Calculated properties

r²SCAN predicts that Zr6NbZn in Fmmm has a unit cell volume (Z = 4) of 681.0 Å³ and a volume per atom of 21.28 Å³.